{"formula": "cubic LuMg (110)/hexagonal SrIn2P2 (0001) interface, fit 2", "xc": "r2SCAN+rVV10 with HSE06 band edges", "remark": "this method failed a lab check: a barrier's change between two metals on one substrate", "electron barrier [eV]": 0.765, "hole barrier [eV]": 0.238}
{"formula": "TiN/In0.5Ga0.5As junction with (001) orientation on both sides", "xc": "HSE06 hybrid DFT", "remark": "an idealized interface; the same calculation in r2SCAN failed its lab check on Si and Ge", "electron barrier [eV]": -0.26, "hole barrier [eV]": 0.89}
{"formula": "Zr (10-10)/ML WS2 junction", "xc": "r2SCAN+rVV10 with HSE06 band edges", "remark": "this method failed a lab check: a barrier's change between two contacts, against spectra", "electron barrier [eV]": 0.691, "hole barrier [eV]": 1.375}
{"formula": "TiRe–AlGaN2 (000-1) interface", "xc": "r2SCAN with HSE06 band edges", "remark": "this method failed its lab check", "electron barrier [eV]": 1.53, "hole barrier [eV]": 2.65}
{"formula": "fcc Cu (111)/tetragonal Sr4P2O (101) interface, fit 3", "xc": "r2SCAN+rVV10 with HSE06 band edges", "remark": "this method failed a lab check: a barrier's change between two metals on one substrate", "electron barrier [eV]": 0.845, "hole barrier [eV]": 1.06}
{"formula": "TaGe2–InP (110) interface", "xc": "r2SCAN with HSE06 band edges", "remark": "this method failed a lab check: a barrier's change between two contacts on one III–V crystal; this method failed a lab check: a barrier's change between two nitrides or other such compounds on Si or Ge", "electron barrier [eV]": 0.26, "hole barrier [eV]": 1.07}
{"formula": "LaSi–3C-SiC (110) interface", "xc": "r2SCAN with HSE06 band edges", "remark": "this method failed its lab check", "electron barrier [eV]": 0.79, "hole barrier [eV]": 1.43}
{"formula": "IrO2 (110)/ML MoS2 junction", "xc": "r2SCAN+rVV10 with HSE06 band edges", "remark": "this method failed a lab check: a barrier's change between two contacts, against spectra", "electron barrier [eV]": 1.08, "hole barrier [eV]": 0.997}
{"formula": "W(110) on Sc2O3(110) (bixbyite structure)", "xc": "r2SCAN+rVV10 with HSE06 band edges", "electron barrier [eV]": 1.70}
{"formula": "HfTe2/ML SnS junction", "xc": "r2SCAN+rVV10 with HSE06 band edges", "remark": "this method failed a lab check: a barrier's change between two contacts, against spectra", "electron barrier [eV]": 1.732, "hole barrier [eV]": 0.406}
{"formula": "tetragonal Sr2Nb5O9 (001)/cubic ZnS (110) interface", "xc": "r2SCAN+rVV10 with HSE06 band edges", "remark": "this method failed a lab check: a barrier's change between two metals on one substrate", "electron barrier [eV]": 0.03, "hole barrier [eV]": 3.37}
{"formula": "Sn (100)/ZrO2 (001) (tetragonal zirconia type) stack", "xc": "r2SCAN+rVV10 with HSE06 band edges", "electron barrier [eV]": 1.26}
{"formula": "V (110)/lithium niobate-type LiTaO3 (11−20) stack", "xc": "r2SCAN+rVV10 with HSE06 band edges", "electron barrier [eV]": 1.02}
{"formula": "Fm-3m La(111) on F-43m SiGe(110)", "xc": "r2SCAN+rVV10 with HSE06 band edges", "remark": "this method failed a lab check: a barrier's change between two metals on one substrate", "electron barrier [eV]": 0.59, "hole barrier [eV]": 0.42}
{"formula": "C49 ZrSi2 (010)/tetragonal ZnGeAs2 (100) interface", "xc": "r2SCAN+rVV10 with HSE06 band edges", "remark": "this method failed a lab check: a barrier's change between two metals on one substrate", "electron barrier [eV]": 0.707, "hole barrier [eV]": 0.314}
{"formula": "tetragonal Pt2Si (112)/cubic ZrOS (110) interface", "xc": "r2SCAN+rVV10 with HSE06 band edges", "remark": "this method failed a lab check: a barrier's change between two metals on one substrate", "electron barrier [eV]": 1.11, "hole barrier [eV]": 2.37}
{"formula": "monolayer WSe2 on Pd(100)", "xc": "r2SCAN+rVV10 with HSE06 band edges", "remark": "this method failed a lab check: a barrier's change between two contacts, against spectra", "electron barrier [eV]": 1.09, "hole barrier [eV]": 0.660}
{"formula": "Hf3Rh5–6H-SiC (000-1) interface", "xc": "r2SCAN with HSE06 band edges", "remark": "this method failed its lab check", "electron barrier [eV]": 0.96, "hole barrier [eV]": 1.95}
{"formula": "NiB on F-terminated diamond(110)", "xc": "r2SCAN with HSE06 band edges", "remark": "this method failed its lab check", "electron barrier [eV]": 1.07, "hole barrier [eV]": 4.23}
{"formula": "TiAl (101)/GeO2 (110) (rutile type) stack", "xc": "r2SCAN+rVV10 with HSE06 band edges", "electron barrier [eV]": 0.47}
{"formula": "Ta5Si3–AlN (0001) interface", "xc": "r2SCAN with HSE06 band edges", "remark": "this method failed its lab check", "electron barrier [eV]": 2.56, "hole barrier [eV]": 3.05}
{"formula": "TaCo2Ga–AlN (0001) interface", "xc": "r2SCAN with HSE06 band edges", "remark": "this method failed its lab check", "electron barrier [eV]": 2.40, "hole barrier [eV]": 3.21}
{"formula": "Sn4As3–Si (111) interface", "xc": "r2SCAN with HSE06 band edges", "remark": "this method failed its lab check", "electron barrier [eV]": 0.17, "hole barrier [eV]": 0.95}
{"formula": "ZrPt3 on 4H-SiC(0001)", "xc": "r2SCAN with HSE06 band edges", "remark": "this method failed its lab check", "electron barrier [eV]": 1.93, "hole barrier [eV]": 1.21}